formula	space group	theory	remark	result
Ra2YBiO6	Fm-3m, No. 225	r²SCAN	-	net moment per formula unit 0.00 μB
Li4MoFe3P4	Amm2, No. 38	PBE	another spin order may be lower	net moment 2.84 μB/formula unit
BaCaTm2O5	Cmcm, No. 63	PBE	4f moments left out	magnetic moment 0.00 μB/formula unit
Ag3PdNi	P2/m, No. 10	PBEsol	doubtful	total spin moment 0.12 μB per formula unit